First-principles data

At the r²SCAN+rVV10 level, a (1 0 -1)-oriented surface of monoclinic C12H6KN4O2S (P21/m, #11) (H-terminated, with H, C, half a plane of H, C, H, C, CH and N beneath) shows a cleavage energy Ecl of 16.5 meV Å⁻² and a scalar surface stress ½ Tr f (positive if tensile) of -0.1 N/m.